Computed values

r²SCAN run on orthorhombic Y3Co3In [Cmcm], substitutional Ga impurity at the In site (Ga_In), substituted fraction x = 1/6 finished: near-Fermi-level density of states (DOS, window half-width ≈ 0.4 eV) = 0.805 states/eV per atom, electron spin polarization in an energy window around EF = -22.54 %, net spin magnetization integrated over the cell = 13.72 μ_B, maximum site-projected spin moment = 1.350 μ_B
vdW-DF-cx run on tetragonal titanium trialuminide [I4/mmm], substitutional Mg impurity at the Ti site (Mg_Ti) (site 1 of 2), x_Mg = 25% finished: near-Fermi-level density of states (DOS, window half-width ≈ 0.4 eV) = 0.440 states/eV per atom
r²SCAN run on Ba2V5O9 [P4/mmm], neutral Ba-on-V antisite (6-fold site), 32-atom cell finished: near-Fermi-level density of states (DOS, window half-width ≈ 0.4 eV) = 0.281 states/eV per atom
rev-vdW-DF2 run on Rh2Al5 [P63/mmc], Mg substituting for Al (next to 8 Al and 4 Rh), 1 in 20 finished: near-Fermi-level density of states (DOS, window half-width ≈ 0.4 eV) = 0.256 states/eV per atom
PBEsol run on orthorhombic NbVRe2B4 [Amm2] finished: near-Fermi-level density of states (DOS, window half-width ≈ 0.4 eV) = 0.427 states/eV per atom
r²SCAN run on Y4C5 [Pbam], Zr substituting for Y (5-fold site), 1 in 16 (remark: doubtful: the cells may differ in a second way, such as a distortion that only some of them made, so their differences needn't come from the stated change) finished: near-Fermi-level density of states (DOS, window half-width ≈ 0.4 eV) = 0.289 states/eV per atom
PBEsol run on Sc3SnO2 [P63/mmc] finished: near-Fermi-level density of states (DOS, window half-width ≈ 0.4 eV) = 0.488 states/eV per atom
MVS run on tetragonal ordered In0.5Al0.5S [I4/mcm] finished: near-Fermi-level density of states (DOS, window half-width ≈ 0.4 eV) = 0.013 states/eV per atom
PBEsol run on hexagonal Hf3PdCoCuAl3 [P-6] (remark: doubtful: the average over energy may be far from the value at the Fermi level itself, and can even change the other way) finished: near-Fermi-level density of states (DOS, window half-width ≈ 0.4 eV) = 0.439 states/eV per atom
r²SCAN run on tetragonal CaAg2Zn2 [I4/mmm], neutral Ag vacancy (V_Ag), 25 atoms/cell finished: near-Fermi-level density of states (DOS, window half-width ≈ 0.4 eV) = 0.430 states/eV per atom
LDA run on monoclinic Ti10CdIn [C2/m] finished: near-Fermi-level density of states (DOS, window half-width ≈ 0.4 eV) = 1.303 states/eV per atom
PBEsol run on cubic Mn7Fe [Fm-3m], neutral Mn vacancy (V_Mn) (next to 2 Fe and 10 Mn), 32 atoms/cell (remark: doubtful: the cells may be in different spin or electronic states, so their differences needn't come from the stated change) finished: near-Fermi-level density of states (DOS, window half-width ≈ 0.4 eV) = 1.326 states/eV per atom, electron spin polarization in an energy window around EF = -6.09 %, net spin magnetization integrated over the cell = 0.653 μ_B, maximum site-projected spin moment = 1.250 μ_B